Computed values

At the r2SCAN level, Zr₂GaSi₃ [Amm2] shows a unit cell volume of 204.5 Å³, a number of atoms in the cell of 12 and a volume per atom of 17.04 Å³.
According to PET-OMat-S (machine-learned potential), Ge₂SiN₄ [Cc] has a volume of the unit cell (28 atoms) of 307.7 Å³.
At the r2SCAN level, Sr₃Si₉B₃₆C [R3m] shows a unit cell volume (hexagonal axes) of 1514 Å³ and a number of formula units Z of 3.
At the BEEF-vdW level, TiAu₃ [Fmmm] shows a conventional cell volume (Z = 4) of 284.9 Å³.
At the PBE level, NiCrO3 [R3] shows a volume of the unit cell (hexagonal axes, Z = 6) of 284.6 Å³.
At the SG4 level, palmierite-type Ba₃Nb₂O₈ shows a unit-cell volume (hexagonal axes, Z = 3) of 664.0 Å³.
According to r2SCAN, Cu3Au-type TiPt₃ has a volume of the unit cell of 60.28 Å³ and a number of formula units Z of 1.
At the r2SCAN level, HfCu₃ [Pmmn] shows a conventional cell volume of 111.0 Å³ and a number of atoms in the cell of 8.
According to r2SCAN, CaTiTeO₆ [P312] has a unit cell volume of 115.5 Å³ and a number of atoms in the cell of 9.
At the r2SCAN+rVV10 level, rubidium copper trichloride [I4/mcm] shows a unit cell volume (20 atoms) of 471.6 Å³ and a volume per atom of 23.58 Å³.
According to PET-OMATPES (a learned potential that was trained on r2SCAN), at its own relaxed structure and not DFT's, YSi2 [P6/mmm] has a volume of the conventional unit cell of 57.36 Å³, a number of formula units Z of 1 and a volume per atom of 19.12 Å³.
According to SevenNet-l3i5 (machine-learned potential), CuPtNiGa [F4̄3m] has a unit-cell volume (Z = 4) of 212.1 Å³ and a volume per atom of 13.26 Å³.
At the r2SCAN level, Mg₃Hf₂ [R3̄m] shows a conventional cell volume (hexagonal axes, 15 atoms) of 340.2 Å³.
At the LDA level, W₂MoC₂Si [Amm2] shows a volume of the conventional unit cell (12 atoms) of 142.0 Å³.
At the r2SCAN level, Ba₂AcBiO₆ [I4/m] shows a unit cell volume (Z = 2) of 353.6 Å³.
At the WC level, Sr₂ZnO₃ [Immm] shows a unit cell volume of 177.4 Å³, a number of atoms in the cell of 12 and a volume per atom of 14.79 Å³.